First-principles data

HSE06 + SOC predicts that ZrSnTe₄ in No. 36 has a undoped Seebeck coefficient (a, 300 K) of -182 μV/K, a undoped Seebeck coefficient (a, 600 K) of -164 μV/K, a undoped Seebeck coefficient (a, 900 K) of -113 μV/K, a undoped Seebeck coefficient (b, 300 K) of -140 μV/K, a undoped Seebeck coefficient (b, 600 K) of -20 μV/K and a undoped Seebeck coefficient (b, 900 K) of 32 μV/K.

HSE06 + SOC gives ordered In₀.₇₅Al₀.₂₅N in No. 8 a undoped Seebeck coefficient (best conducting, 900 K) of -570 μV/K, a undoped Seebeck coefficient (second, 900 K) of -730 μV/K and a undoped Seebeck coefficient (third, 900 K) of -645 μV/K.

r2SCAN + SOC gives pyrite-type platinum dibismuthide in No. 205 (remark: The undoped crystal's own electrons and holes change the coefficient by 10 μV/K or more up to 10²¹ per cm³ at 300 K, up to 10²¹ at 600 K and up to 10²¹ at 900 K, and the second set's often at heavier doping and lower temperature too. Those values hang on the overlap, and on giving electrons and holes the same relaxation time. HSE06 gives these bands no gap) a undoped Seebeck coefficient (300 K) of 9 μV/K, a undoped Seebeck coefficient (600 K) of 12 μV/K and a undoped Seebeck coefficient (900 K) of 3 μV/K.

r2SCAN + SOC predicts that TaRuAs in No. 216 (remark: The undoped crystal's own electrons and holes change the coefficient by 10 μV/K or more up to 10¹⁹ per cm³ at 900 K, and the second set's often at heavier doping and lower temperature too. Those values hang on the gap, and on giving electrons and holes the same relaxation time. r2SCAN usually makes a gap too narrow. HSE06 gives these bands a gap of 1.32 eV) has a undoped Seebeck coefficient (600 K) of -253 μV/K and a undoped Seebeck coefficient (900 K) of -168 μV/K.

HSE06 + SOC predicts that Ba₄VN₄ in No. 2 has a undoped Seebeck coefficient (300 K) of -67 μV/K, a undoped Seebeck coefficient (600 K) of -15 μV/K and a undoped Seebeck coefficient (900 K) of 0 μV/K.

HSE06 + SOC gives In2SnTe4 in I-4 a undoped Seebeck coefficient (600 K) of -79 μV/K and a undoped Seebeck coefficient (900 K) of -56 μV/K.

r2SCAN + SOC gives Cu₂CdGeTe₂S₂ in No. 42 (remark: The undoped crystal's own electrons and holes change the coefficient by 10 μV/K or more up to 10¹⁸ per cm³ at 300 K, up to 10¹⁹ at 600 K and up to 10²⁰ at 900 K, and the second set's often at heavier doping and lower temperature too. Those values, of which some even have their sign reversed, hang on the gap, and on giving electrons and holes the same relaxation time. r2SCAN usually makes a gap too narrow. HSE06 gives these bands a gap of 0.72 eV) a undoped Seebeck coefficient (c, 300 K) of -269 μV/K, a undoped Seebeck coefficient (c, 600 K) of -178 μV/K and a undoped Seebeck coefficient (c, 900 K) of -148 μV/K.

HSE06 + SOC predicts that Ba₂ZnN₂ in No. 139 has a undoped Seebeck coefficient (600 K) of -272 μV/K and a undoped Seebeck coefficient (900 K) of -208 μV/K.

r2SCAN + SOC gives Ag₂HgSiTeSe₃ in No. 8 (remark: The undoped crystal's own electrons and holes change the coefficient by 10 μV/K or more up to 10¹⁹ per cm³ at 600 K and up to 10²⁰ at 900 K, and the second set's often at heavier doping and lower temperature too. Those values, of which some even have their sign reversed, hang on the gap, and on giving electrons and holes the same relaxation time. r2SCAN usually makes a gap too narrow. HSE06 gives these bands a gap of 0.81 eV) a undoped Seebeck coefficient (best conducting, 300 K) of -223 μV/K, a undoped Seebeck coefficient (best conducting, 600 K) of -83 μV/K, a undoped Seebeck coefficient (best conducting, 900 K) of -61 μV/K, a undoped Seebeck coefficient (second, 300 K) of -447 μV/K, a undoped Seebeck coefficient (second, 600 K) of -227 μV/K and a undoped Seebeck coefficient (second, 900 K) of -205 μV/K.

r2SCAN + SOC predicts that ordered ZnTe₀.₅Se₀.₅ in No. 122 has a undoped Seebeck coefficient (900 K) of -612 μV/K.

r2SCAN + SOC predicts that Al₂Se₅ in No. 12 has a undoped Seebeck coefficient (best conducting, 900 K) of -577 μV/K, a undoped Seebeck coefficient (second, 900 K) of -100 μV/K and a undoped Seebeck coefficient (third, 900 K) of 343 μV/K.

r2SCAN + SOC predicts that InSbSe in No. 8 has a undoped Seebeck coefficient (best conducting, 600 K) of -274 μV/K, a undoped Seebeck coefficient (best conducting, 900 K) of -232 μV/K, a undoped Seebeck coefficient (second, 600 K) of -319 μV/K, a undoped Seebeck coefficient (second, 900 K) of -528 μV/K, a undoped Seebeck coefficient (third, 600 K) of -760 μV/K and a undoped Seebeck coefficient (third, 900 K) of -215 μV/K.

HSE06 + SOC gives MgZn2-type HfAl₂ a undoped Seebeck coefficient (300 K) of -9 μV/K.

r2SCAN + SOC gives ZrRu₃C in No. 221 (remark: The undoped crystal's own electrons and holes change the coefficient by 10 μV/K or more up to 10²¹ per cm³ at 300 K, up to 10²¹ at 600 K and up to 10²¹ at 900 K, and the second set's often at heavier doping and lower temperature too. Those values hang on the overlap, and on giving electrons and holes the same relaxation time. r2SCAN can close a real gap. HSE06 gives these bands no gap) a undoped Seebeck coefficient (300 K) of 0 μV/K, a undoped Seebeck coefficient (600 K) of 1 μV/K and a undoped Seebeck coefficient (900 K) of 2 μV/K.

r2SCAN + SOC gives CaSnS₂F in No. 129 (remark: The undoped crystal's own electrons and holes change the coefficient by 10 μV/K or more up to 10²¹ per cm³ at 300 K, up to 10²¹ at 600 K and up to 10²¹ at 900 K, and the second set's often at heavier doping and lower temperature too. Those values, of which some even have their sign reversed, hang on the overlap, and on giving electrons and holes the same relaxation time. r2SCAN can close a real gap) a undoped Seebeck coefficient (a, 300 K) of -3 μV/K, a undoped Seebeck coefficient (a, 600 K) of -6 μV/K, a undoped Seebeck coefficient (a, 900 K) of -8 μV/K and a undoped Seebeck coefficient (c, 300 K) of -2 μV/K.

HSE06 + SOC predicts that InGeSe in No. 166 has a undoped Seebeck coefficient (600 K) of -287 μV/K and a undoped Seebeck coefficient (900 K) of -201 μV/K.